DFT results

When tetragonal CuRh₅ (P4/mmm) (under an applied pressure of 4 GPa) is calculated with HSE06, the lowest optical phonon at the zone centre (negative if imaginary) is 92.19 cm⁻¹.